DFT results

compound  symmetry  system  theory  result
Cu2ZnSnS4  P-42c  -  r²SCAN  vibrational free energy (50 K) 36 meV/atom; vibrational free energy (100 K) 32 meV/atom; vibrational free energy (200 K) 14 meV/atom; vibrational free energy (298 K) -14 meV/atom; vibrational free energy (600 K) -141 meV/atom; vibrational free energy (1000 K) -370 meV/atom
ZnIn3AsSe4  P1  -  HSE06 with spin–orbit coupling  undoped Seebeck coefficient (best conducting, 900 K) -532 μV/K; undoped Seebeck coefficient (second, 900 K) -626 μV/K; undoped Seebeck coefficient (third, 900 K) -638 μV/K
VZn  P4/mmm  (100) surface  r²SCAN  surface energy 2.3 J/m²
La5Sn3As  P63/mcm  -  r²SCAN  sunlight absorbed by an opaque piece 54 %; daylight through a 10 nm film 28 %; width of hyperbolic range 0.00 eV; mean interband ε2 from 800 to 2500 nm 22